DFT results

## simple cubic tin
r²SCAN results
unit cell volume: 28.60 Å³
number of atoms in the cell: 1

## Pt2GeSi (P21/m)
r²SCAN results
cell volume V (8 atoms): 126.2 Å³
volume per atom: 15.77 Å³